At the BLYP level, MgFe2O4 in Imma (remark: the same as without the splitting, since it is a metal in BLYP) shows a highest phonon at Γ with LO-TO splitting of 587 cm⁻¹.